According to HSE06 + SOC, conduction-band electrons in hexagonal K4I2O9 (P63/mmc, #194) has a Seebeck coefficient α for a doping density of 1e+18/cm³ at 300 K of -442 μV K⁻¹, a Seebeck coefficient α for a doping density of 1e+19/cm³ at 300 K of -248 μV K⁻¹, a Seebeck coefficient α for a doping density of 1e+20/cm³ at 300 K of -86 μV K⁻¹ and a Seebeck coefficient α for a doping density of 1e+21/cm³ at 300 K of -19 μV K⁻¹.